Task: estimate the r2SCAN meta-GGA result for tetragonal OsBe3 (I4/mmm).
Answer: magnetic moment per atom 0.00 μ_B/atom

Q: What does r2SCAN+rVV10 give for orthorhombic CsCu2I2Br (Cmcm)?
A: The magnetic moment per atom is 0.00 μ_B/atom.

Task: estimate the r2SCAN+U result for NiAc2O4 (I4/mmm).
Answer: magnetic moment per atom 0.00 μ_B/atom

Task: estimate the HSE06+D3 result for tetragonal Pb2InBr5 (I4/mcm).
Answer: magnetic moment per atom 0.00 μ_B/atom

Task: estimate the r2SCAN+rVV10 result for trigonal Cd2SF2 (P-3m1).
Answer: magnetic moment per atom 0.00 μ_B/atom

Q: What does r2SCAN meta-GGA give for monoclinic GaRuCl5 (C2/c)?
A: The magnetic moment per atom is 0.00 μ_B/atom.

Task: estimate the r2SCAN meta-GGA result for TbBiNb2O8 (P2) (remark: 4f moments left out).
Answer: magnetic moment per atom 0.00 μ_B/atom

Q: What does GGA-PBEsol give for monoclinic Ni2BeSi (P21)?
A: The magnetic moment per atom is 0.00 μ_B/atom.

Q: What does r2SCAN meta-GGA give for monoclinic Rb4Ta3SbO12 (C2)?
A: The magnetic moment per atom is 0.00 μ_B/atom.

Task: estimate the r2SCAN+rVV10 result for tetragonal Sn2TeO7 (I-42d).
Answer: magnetic moment per atom 0.00 μ_B/atom

Q: What does r2SCAN+U give for Fe2(OH)F5 (C2)?
A: The magnetic moment per atom is 0.00 μ_B/atom.

Q: What does GGA-PBE give for rhombohedral Pu2Pt3Au (R-3m)?
A: The magnetic moment per atom is 1.84 μ_B/atom.

Q: What does r2SCAN meta-GGA give for cubic lead chlorofluoride (F-43m)?
A: The magnetic moment per atom is 0.00 μ_B/atom.

Task: estimate the r2SCAN+rVV10 result for hexagonal yttrium chloride (P63/m).
Answer: magnetic moment per atom 0.00 μ_B/atom

Task: estimate the r2SCAN meta-GGA result for Cs3Er2F9 (R3m) (remark: 4f moments left out).
Answer: magnetic moment per atom 0.00 μ_B/atom

Q: What does GGA-PBE give for rhombohedral Li2BaMg2Ge2 (R-3m)?
A: The magnetic moment per atom is 0.00 μ_B/atom.